Simulation summary

Tb2Tl intermetallic in Pmmn, #59 / r²SCAN / intraband plasma frequency: 1.90 eV / Fermi-surface rms average of vF: 2.97 ×10⁵ m/s / product of resistivity and mean free path: 43.2 ×10⁻¹⁶ Ω m² / minimum unscreened plasma frequency: 1.80 eV / ωp,max: 1.97 eV / ρλ product along the best axis: 40.8 ×10⁻¹⁶ Ω m²
Y2RuIrAl intermetallic in Imm2, #44 / r²SCAN / intraband plasma frequency: 3.77 eV / Fermi-surface rms average of vF: 4.83 ×10⁵ m/s / product of resistivity and mean free path: 17.4 ×10⁻¹⁶ Ω m² / minimum unscreened plasma frequency: 2.93 eV / ωp,max: 4.95 eV / ρλ product along the best axis: 10.8 ×10⁻¹⁶ Ω m²
Ba2TlIn intermetallic in Amm2, #38 / r²SCAN / intraband plasma frequency: 2.00 eV / Fermi-surface rms average of vF: 4.90 ×10⁵ m/s / product of resistivity and mean free path: 65.9 ×10⁻¹⁶ Ω m² / minimum unscreened plasma frequency: 1.92 eV / ωp,max: 2.05 eV / ρλ product along the best axis: 64.8 ×10⁻¹⁶ Ω m²
zirconium nickel silicide (Zr2NiSi3) in Fmmm, #69 / r²SCAN / intraband plasma frequency: 2.25 eV / Fermi-surface rms average of vF: 4.16 ×10⁵ m/s / product of resistivity and mean free path: 42.4 ×10⁻¹⁶ Ω m² / minimum unscreened plasma frequency: 1.93 eV / ωp,max: 2.40 eV / ρλ product along the best axis: 36.8 ×10⁻¹⁶ Ω m²
CoNi5Rh4 in C2/m / r²SCAN / intraband plasma frequency: 5.16 eV / Fermi-surface rms average of vF: 3.75 ×10⁵ m/s / product of resistivity and mean free path: 8.68 ×10⁻¹⁶ Ω m² / minimum unscreened plasma frequency: 4.54 eV / ωp,max: 5.62 eV / ρλ product along the best axis: 7.41 ×10⁻¹⁶ Ω m²
Zr3CoIr2ZnAl2 in Amm2 / r²SCAN / intraband plasma frequency: 2.97 eV / Fermi-surface rms average of vF: 3.12 ×10⁵ m/s / product of resistivity and mean free path: 19.9 ×10⁻¹⁶ Ω m² / minimum unscreened plasma frequency: 1.95 eV / ωp,max: 4.25 eV / ρλ product along the best axis: 11.3 ×10⁻¹⁶ Ω m²
Cr7Mn intermetallic in R-3m, #166 / r²SCAN / intraband plasma frequency: 2.53 eV / Fermi-surface rms average of vF: 3.30 ×10⁵ m/s / product of resistivity and mean free path: 26.8 ×10⁻¹⁶ Ω m² / minimum unscreened plasma frequency: 2.51 eV / ωp,max: 2.54 eV / ρλ product along the best axis: 26.7 ×10⁻¹⁶ Ω m²
neodymium antimonide (NdSb2) in Cmce, #64 / r2SCAN+rVV10 / intraband plasma frequency: 3.71 eV / Fermi-surface rms average of vF: 7.68 ×10⁵ m/s / product of resistivity and mean free path: 31.9 ×10⁻¹⁶ Ω m² / minimum unscreened plasma frequency: 1.01 eV / ωp,max: 5.24 eV / ρλ product along the best axis: 17.3 ×10⁻¹⁶ Ω m²
Ti2Ta4V intermetallic in P-1, #2 / r²SCAN / intraband plasma frequency: 3.24 eV / Fermi-surface rms average of vF: 2.49 ×10⁵ m/s / product of resistivity and mean free path: 12.8 ×10⁻¹⁶ Ω m² / minimum unscreened plasma frequency: 2.99 eV / ωp,max: 3.41 eV / ρλ product along the best axis: 11.7 ×10⁻¹⁶ Ω m²
MnNiAs2 in Pmn21 / r²SCAN / intraband plasma frequency: 3.56 eV / Fermi-surface rms average of vF: 4.20 ×10⁵ m/s / product of resistivity and mean free path: 17.3 ×10⁻¹⁶ Ω m² / minimum unscreened plasma frequency: 3.13 eV / ωp,max: 4.11 eV / ρλ product along the best axis: 12.8 ×10⁻¹⁶ Ω m²
Ir5PdAl6 intermetallic in Cmmm, #65 / r²SCAN / intraband plasma frequency: 3.34 eV / Fermi-surface rms average of vF: 4.35 ×10⁵ m/s / product of resistivity and mean free path: 21.4 ×10⁻¹⁶ Ω m² / minimum unscreened plasma frequency: 2.83 eV / ωp,max: 3.82 eV / ρλ product along the best axis: 17.1 ×10⁻¹⁶ Ω m²
YPd6Ga4 intermetallic in P-6m2, #187 / r²SCAN / intraband plasma frequency: 4.12 eV / Fermi-surface rms average of vF: 4.58 ×10⁵ m/s / product of resistivity and mean free path: 14.8 ×10⁻¹⁶ Ω m² / minimum unscreened plasma frequency: 3.96 eV / ωp,max: 4.42 eV / ρλ product along the best axis: 13.4 ×10⁻¹⁶ Ω m²